Q: What does HSE06 + SOC give for electrons in Hg2CdZnS4 (I-42m)?
A: The peak τ-scaled power factor σS²/τ at room temperature is 1.4 ×10¹⁰ W/(m K² s), the peak τ-scaled power factor σS²/τ at 600 K is 3.9 ×10¹⁰ W/(m K² s) and the peak τ-scaled power factor σS²/τ at 900 K is 7.0 ×10¹⁰ W/(m K² s).

Task: estimate the HSE06 + SOC result for holes in Y3CuGeSe7 (P63).
Answer: peak τ-scaled power factor σS²/τ at room temperature 4.2 ×10¹⁰ W/(m K² s), peak τ-scaled power factor σS²/τ at 600 K 11 ×10¹⁰ W/(m K² s) and peak τ-scaled power factor σS²/τ at 900 K 15 ×10¹⁰ W/(m K² s)